| Crystal | Space group | Theory | Result |
|---|---|---|---|
| tetragonal LuBi2O4Cl | P4/mmm | DFT-HSE06 | unit cell volume (8 atoms) 131.5 Å³; volume per atom 16.44 Å³ |
| rhombohedral Li2PTaO6 | R3 | DFT (LDA) | unit cell volume (hexagonal axes) 275.8 Å³; number of atoms in the cell 30 |
| Zr2MoPt | Fm-3m | TM | unit cell volume 288.9 Å³; number of atoms in the cell 16; volume per atom 18.06 Å³ |
| orthorhombic Ba2SeTe | Pmmn | DFT-PBEsol | unit cell volume 307.6 Å³; number of formula units Z 2 |
| marcasite-type OsP2 | Pnnm | optB88-vdW | unit cell volume 90.84 Å³; number of formula units Z 2 |
| KTlSr2Br6 | R3 | DFT-PBEsol | unit cell volume (hexagonal axes) 1129 Å³; number of formula units Z 3 |
| Np2Rh2Al | P4/mbm | optPBE-vdW | unit cell volume 199.8 Å³; number of formula units Z 2; volume per atom 19.98 Å³ |
| triclinic SbB2CO6 | P1 | r²SCAN+rVV10 | unit cell volume (Z = 7) 880.6 Å³; volume per atom 12.58 Å³ |
| rhombohedral ordered Mg0.75Zn0.25S0.25Te0.75 | R3m | B3LYP | unit cell volume (hexagonal axes, 24 atoms) 732.9 Å³ |
| monoclinic ZnRh2SnO6 | P2_1 | r²SCAN+rVV10 | unit cell volume (Z = 8) 901.6 Å³; volume per atom 11.27 Å³ |
| triclinic AuTc(PO4)2 | P-1 | DFT-r2SCAN | unit cell volume 155.8 Å³; number of atoms in the cell 12; volume per atom 12.98 Å³ |
| paralstonite Ba0.5Ca0.5CO3 | - | DFT-r2SCAN | unit cell volume 400.5 Å³; number of atoms in the cell 30 |
| orthorhombic Ca2ScO3 | Immm | DFT-r2SCAN | unit cell volume (Z = 2) 151.6 Å³ |
| ZnAl2O4 spinel | Fd-3m | MS2 | unit cell volume 526.4 Å³; number of atoms in the cell 56; volume per atom 9.400 Å³ |
| monoclinic CoPdSi2 | P2_1 | PET-OMat-S (machine-learned potential) | unit cell volume 100.7 Å³; number of atoms in the cell 8; volume per atom 12.59 Å³ |
| HfHg | P4/nmm | DFT-r2SCAN | unit cell volume (Z = 2) 85.68 Å³ |
| tetragonal MnCo4Ni3 | P-4m2 | PET-OMat-S (machine-learned potential) | unit cell volume 88.57 Å³; number of formula units Z 1; volume per atom 11.07 Å³ |
| Ta3Au2 | I4/mmm | DFT-HSE06 | unit cell volume 175.3 Å³; number of atoms in the cell 10 |
| tetragonal SrZnF4 | P4/mmm | SevenNet-l3i5 (machine-learned potential) | unit cell volume 82.66 Å³; number of atoms in the cell 6; volume per atom 13.78 Å³ |
| monoclinic Zr4PtSi4 | P2_1/c | DFT-r2SCAN | unit cell volume 316.4 Å³; number of atoms in the cell 18 |
| monoclinic Sc2TiNbN4 | P2/m | DFT-r2SCAN | unit cell volume (8 atoms) 84.88 Å³ |
| trigonal CsCu3O2 | P-3m1 | DFT-HSE06 | unit cell volume (Z = 1) 135.2 Å³; volume per atom 22.54 Å³ |
| L-SbOF | - | PET-OMat-S+D3(BJ) (machine-learned potential) | unit cell volume 197.7 Å³; number of formula units Z 4 |
| Li2PbGeS4 | I-42m | DFT-r2SCAN | unit cell volume 335.4 Å³; number of atoms in the cell 16 |